At the DFT-r2SCAN level, the Pt-Au compound PtAu3 (R-3m) shows an energy above hull of 10 meV/atom, a cohesive energy of 3.98 eV/atom, a states at Fermi level of 0.37 per eV per atom, an unenhanced Sommerfeld coefficient of 3.48 mJ/(mol K²), a density of 19.33 g/cm³ and a formation energy with spin-orbit coupling of 0.008 eV/atom. According to DFT-r2SCAN, the Ta-Ni-Pt compound TaNiPt14 (P4/mmm) has an energy above hull of 38 meV/atom, a cohesive energy of 6.00 eV/atom, a states at Fermi level of 1.12 per eV per atom, an unenhanced Sommerfeld coefficient of 42.2 mJ/(mol K²), a density of 20.35 g/cm³ and a formation energy with spin-orbit coupling of -0.227 eV/atom. According to r²SCAN+rVV10, Ba3InP (barium indium phosphide) (C2/m) has an energy above hull of 65 meV/atom, a cohesive energy of 3.39 eV/atom, a states at Fermi level of 0.42 per eV per atom, an unenhanced Sommerfeld coefficient of 4.95 mJ/(mol K²) and a density of 4.49 g/cm³. According to r²SCAN, harmonic, MoBe3 (Pm-3m) has a ratio of the lowest phonon gap's upper edge to its lower (1 if there is no gap) by r2SCAN of 1.14, a zero-point energy by r2SCAN of 80.2 meV per atom and a vibrational entropy at 298 K by r2SCAN of 52.4 J/(mol K). According to DFT-r2SCAN, AuAl with 3/12 of the Au sublattice occupied by Pd has a volume change on forming from the elements of 2.10 %, a heat of formation of -0.519 eV/atom and an energy above competing phases of 0.018 eV/atom. At the DFT-r2SCAN level, CuSe2 (copper selenide) (P63/mmc) shows an energy above hull of 29 meV/atom, a cohesive energy of 3.09 eV/atom, a states at Fermi level of 0.48 per eV per atom, an unenhanced Sommerfeld coefficient of 3.42 mJ/(mol K²) and a density of 5.91 g/cm³. According to DFT-r2SCAN, Ba3Pd7B2 (barium palladium boride) (R-3m) has an energy above hull of 47 meV/atom, a cohesive energy of 4.47 eV/atom, a states at Fermi level of 0.26 per eV per atom, an unenhanced Sommerfeld coefficient of 7.4 mJ/(mol K²) and a density of 8.70 g/cm³. According to PBEsol+DMFT, Al3NiTe4Br4 (P1) has an electronic heat capacity coefficient γ of 26.94 mJ/(mol K²). According to r²SCAN+rVV10, amorphous In57Zn29Al14 oxide (remark: a learned potential made the glass) has a vibrational entropy at 300 K of 2.60 k_B per atom and a zero-point energy of 63.4 meV/atom. According to DFT-r2SCAN, the Rh-Pt-Zn compound Rh2PtZn (Cm) has an energy above hull of 70 meV/atom, a cohesive energy of 4.75 eV/atom, a states at Fermi level of 0.82 per eV per atom, an unenhanced Sommerfeld coefficient of 7.72 mJ/(mol K²), a density of 13.79 g/cm³ and a formation energy with spin-orbit coupling of -0.242 eV/atom. According to DFT-r2SCAN, AgAl with 3/10 of the Al sublattice occupied by Sb (remark: it fails the test of stability) has a volume change on forming from the elements of -2.07 %, a heat of formation of 0.0858 eV/atom and an energy above competing phases of 0.18 eV/atom. According to DFT-r2SCAN, Co2PtSe4 (Fd-3m) has an energy above hull of 61 meV/atom, a cohesive energy of 3.92 eV/atom, a states at Fermi level of 0.43 per eV per atom, an unenhanced Sommerfeld coefficient of 7.07 mJ/(mol K²), a density of 8.26 g/cm³ and a formation energy with spin-orbit coupling of -0.301 eV/atom. According to r²SCAN, harmonic, ErTiGe (P4/nmm) has a ratio of the lowest phonon gap's upper edge to its lower (1 if there is no gap) by r2SCAN of 1.16, a zero-point energy by r2SCAN of 29.5 meV per atom and a vibrational entropy at 298 K by r2SCAN of 102.9 J/(mol K). According to PBEsol+DMFT, the Zr-Nb-Fe-Co compound ZrNbFe2Co2 (Imm2) has an electronic heat capacity coefficient γ of 31.188 mJ/(mol K²). At the DFT-r2SCAN level, the Ba-Ag-Au-In compound BaAgAu4In2 (R-3m) shows an energy above hull of 79 meV/atom, a cohesive energy of 3.32 eV/atom, a states at Fermi level of 0.39 per eV per atom, an unenhanced Sommerfeld coefficient of 7.28 mJ/(mol K²), a density of 11.26 g/cm³ and a formation energy with spin-orbit coupling of -0.386 eV/atom. According to DFT-r2SCAN, InTiSe2 (indium titanium selenide) (R3m) has an energy above hull of 61 meV/atom, a cohesive energy of 4.00 eV/atom, a states at Fermi level of 0.58 per eV per atom, an unenhanced Sommerfeld coefficient of 5.44 mJ/(mol K²) and a density of 5.69 g/cm³. According to r²SCAN+rVV10, SrCaMgAs2 (strontium calcium magnesium arsenide) (Cmc21) has an isochoric heat capacity (50 K) of 38.0 J/(mol K), an isochoric heat capacity (100 K) of 81.0 J/(mol K), an isochoric heat capacity (200 K) of 110.0 J/(mol K), an isochoric heat capacity (298 K) of 117.5 J/(mol K), an isochoric heat capacity (600 K) of 123.0 J/(mol K) and an isochoric heat capacity (1000 K) of 124.0 J/(mol K). According to PBEsol+DMFT, MnFe5P (P4/mmm) has an electronic heat capacity coefficient γ of 56.273 mJ/(mol K²). According to DFT-r2SCAN, Nb5Ru6Sb (Immm) has an energy above hull of 75 meV/atom, a cohesive energy of 6.32 eV/atom, a states at Fermi level of 0.68 per eV per atom, an unenhanced Sommerfeld coefficient of 19.1 mJ/(mol K²), a density of 10.41 g/cm³ and a formation energy with spin-orbit coupling of -0.283 eV/atom. According to DFT-r2SCAN, the Ba-Au-Zn compound Ba3Au4Zn7 (C2/m) has an energy above hull of 63 meV/atom, a cohesive energy of 2.58 eV/atom, a states at Fermi level of 0.40 per eV per atom, an unenhanced Sommerfeld coefficient of 13.2 mJ/(mol K²), a density of 8.53 g/cm³ and a formation energy with spin-orbit coupling of -0.438 eV/atom. According to DFT-r2SCAN, Sr3ScRhO6 (strontium scandium rhodium oxide) (R-3c) has a vibrational entropy (50 K) of 12 J/(mol K), a vibrational entropy (100 K) of 56 J/(mol K), a vibrational entropy (200 K) of 154 J/(mol K), a vibrational entropy (298 K) of 236 J/(mol K), a vibrational entropy (600 K) of 407 J/(mol K) and a vibrational entropy (1000 K) of 542 J/(mol K). According to DFT-r2SCAN, the Sr-Zn-Ga compound SrZn5Ga7 (Imm2) has an energy above hull of 119 meV/atom, a cohesive energy of 2.32 eV/atom, a states at Fermi level of 0.30 per eV per atom, an unenhanced Sommerfeld coefficient of 9.1 mJ/(mol K²) and a density of 6.56 g/cm³. At the DFT-r2SCAN level, amorphous W57B31Mo12 (remark: a learned potential made the glass) shows a states at Fermi level of 0.46 per eV per atom and a bare Sommerfeld coefficient of 1.3 ×10⁻⁴ k_B/K per atom. At the DFT-r2SCAN level, the Pd-Cu-Au compound Pd6Cu2Au (Fmmm) shows an energy above hull of 14 meV/atom, a cohesive energy of 4.04 eV/atom, a states at Fermi level of 0.92 per eV per atom, an unenhanced Sommerfeld coefficient of 19.53 mJ/(mol K²), a density of 12.24 g/cm³ and a formation energy with spin-orbit coupling of -0.070 eV/atom. At the r²SCAN+rVV10 level, amorphous Ta2O5–TiO2–SiO2–TeO2 (18.3 mol% Ta2O5, 36.7 mol% TiO2, 20.1 mol% SiO2, 24.9 mol% TeO2) (remark: a learned potential made the glass) shows a vibrational entropy at 300 K of 2.30 k_B per atom and a zero-point energy of 76.2 meV/atom. At the DFT-r2SCAN level, the Pd-Pt-Au compound Pd4PtAu (P4/mmm) shows an energy above hull of 18 meV/atom, a cohesive energy of 4.29 eV/atom, a states at Fermi level of 1.10 per eV per atom, an unenhanced Sommerfeld coefficient of 15.60 mJ/(mol K²), a density of 14.68 g/cm³ and a formation energy with spin-orbit coupling of -0.043 eV/atom. According to DFT-PBEsol, Sc2AlN3 (scandium aluminum nitride) (Immm) has a lowest optical phonon at the zone centre (negative if imaginary) of 125.1 cm⁻¹, a mean linear thermal expansion coefficient at 300 K of 9.797 10⁻⁶/K, a mean Grüneisen parameter at 300 K of 2.191, a heat capacity at constant pressure at 300 K of 113.04 J/(mol K) and an entropy at 298.15 K of 90.24 J/(mol K). According to DFT-r2SCAN, the Y-Cu-Zn compound Y3Cu3Zn8 (Immm) has an energy above hull of 46 meV/atom, a cohesive energy of 2.89 eV/atom, a states at Fermi level of 0.52 per eV per atom, an unenhanced Sommerfeld coefficient of 17.1 mJ/(mol K²) and a density of 6.90 g/cm³. At the PBEsol+DMFT level, Rh5Co (P4/mmm) (at 1.5 GPa) shows an electronic heat capacity coefficient γ of 35.916 mJ/(mol K²). At the DFT-r2SCAN level, InAl3P4 (indium aluminum phosphide) (P-43m) shows a volume at 300 K of 21.86 Å³/atom, a density at 300 K of 3.04 g/cm³, a static bulk modulus of 85 GPa, a bulk modulus at 0 K of 83 GPa, a bulk modulus at 300 K of 83 GPa and a heat capacity at constant pressure at 300 K of 168.8 J/(mol K). According to PBEsol+DMFT, the Nb-Co-Ga compound NbCo2Ga (I4/mmm) has an electronic heat capacity coefficient γ of 28.088 mJ/(mol K²). According to DFT-r2SCAN, the Ba-Ag-Al compound Ba4Ag3Al (Pmm2) has an energy above hull of 43 meV/atom, a cohesive energy of 2.77 eV/atom, a states at Fermi level of 0.66 per eV per atom, an unenhanced Sommerfeld coefficient of 12.40 mJ/(mol K²) and a density of 5.06 g/cm³.